CsIn2TiCl6 (C2/m) / r2SCAN+U+rVV10 / d_NN(Ti–Cl): 2.39 Å / d_NN(In–Cl): 2.93 Å / d_NN(Cs–Cl): 3.38 Å